a-Zr0.5Ti0.36Bi0.14O1.93 by r2SCAN+rVV10 (remark: a learned potential made the glass) -> mass per unit volume 5.55 g/cm^3
Re2B (P6_3/mmc) by DFT (r2SCAN) -> theoretical density 17.74 g/cm^3, ΔE vs. competing phases 48 meV per atom, cohesive energy per atom 7.32 eV/atom, D(EF) 0.52 per eV per atom
Ta2FeAl3 (P6_3/mmc) by DFT (r2SCAN) -> theoretical density 9.29 g/cm^3, ΔE vs. competing phases -40 meV per atom, cohesive energy per atom 5.60 eV/atom, D(EF) 0.36 per eV per atom
a-Ge0.11Te0.5Se0.39 by r2SCAN+rVV10 (remark: a learned potential made the glass) -> density (d) 5.064 g/cm^3, modulus of elasticity 17.2 GPa, mean coordination 2.30, average bond length 2.585 Å, formation energy per atom 0.00774 eV/atom
NaSi2P3 (Cmc21) by r2SCAN+rVV10 -> theoretical density 2.30 g/cm^3, cohesive energy per atom 3.84 eV/atom
TmMg7 (Cmcm) by DFT (r2SCAN) -> theoretical density 2.99 g/cm^3, ΔE vs. competing phases 3 meV per atom, D(EF) 0.51 per eV per atom
Sr2Ca2As2O (I4/mmm) by DFT (r2SCAN) -> theoretical density 4.07 g/cm^3, ΔE vs. competing phases -78 meV per atom, cohesive energy per atom 4.32 eV/atom
MgCd4O5 (I-4) by DFT (r2SCAN) -> theoretical density 6.025 g/cm^3, average distance from each atom to its closest neighbor 2.082 Å, lattice parameter a 7.829 Å, c 4.982 Å, mean bond length between the O site and its 4 nearest neighbours 2.152 Å